Calculated properties

r2SCAN+rVV10 run on cubic VN(100) covered by body-centered tetragonal In(001), coincidence cell 2 finished: work of separation = 0.879 J/m², minimum interfacial distance = 2.37 angstrom, ΔΦ (film relative to the substrate) = 0.261 eV
r²SCAN run on CaRhPtAl5 (Imm2) finished: formation energy from the elements = -0.79 eV/atom